| formula | symmetry | system | method | result |
|---|---|---|---|---|
| monoclinic Zr2CuSi2 | #12 | (311) surface | r²SCAN | surface energy per unit area 1.97 J/m² |
| Mg2BC2 | I4/mmm | - | HSE12 | density of states within about 0.2 eV of the Fermi energy 0.153 states/eV per atom |
| orthorhombic K5ScO4 | #59 | - | r²SCAN | maximum phonon frequency 580 cm⁻¹; zone-center wavenumber ν_LO of the highest longitudinal mode 580 cm⁻¹; mean phonon frequency 224 cm⁻¹; Debye temperature from the first moment of the phonon density of states 430 K; maximum phonon gap width Δω_max 120 cm⁻¹; zero-point energy (ZPE) 41.6 meV per atom |
| tetragonal Sr2Ni3CuSb4 | #115 | - | r²SCAN | ρλ along the worst axis 26.2 ×10⁻¹⁶ Ω m² |
| Zn2SnSiP4 | I-4 | - | TASK | calculated band gap E_g 1.71 eV |
| hexagonal SrRuO3 | #194 | - | r²SCAN | average on-site plus induced spin moment μ_s per Ru 1.38 Bohr magnetons |
| tetragonal NbSi7C8 | #115 | - | r²SCAN | density of states within about 0.4 eV of the Fermi energy 0.263 states/eV per atom |
| Ba2MnScO6 | Fm-3m | - | r2SCAN+U | density of states at the Fermi level 0.40 per eV per atom |
| trigonal PtTe2 | #164 | scheme: MBD-FI, parts: layers | HSE06 without dispersion (on r2SCAN+D4's structures) | HSE06 exfoliation energy without dispersion correction 3.2 meV/Å^2 |
| tetragonal Ag2ZnSnS4 | #121 | Ag vacancy, in the growth that favours it most | r2SCAN with HSE06 band edges | defect formation energy at mid-gap 0.53 eV |
| Ti2Zn | Cmcm | - | r²SCAN | V_zz(Zn) -0.91 ×10²¹ V/m²; η_Q(Zn) 0.51; unsigned quadrupole coupling constant (QCC) of Zn 2.68 MHz; highest pure quadrupole resonance frequency of zinc 0.768 MHz |
| tetragonal YbBi2O4Cl | #123 | at 300 K | r²SCAN | third- to second-order force ratio F_3/F_2 in percent at classical thermal displacements 15; Γ_4ph as a percentage of Γ_total for heat-carrying phonons 8; percentage contribution of tunneling to thermal conductivity 3 |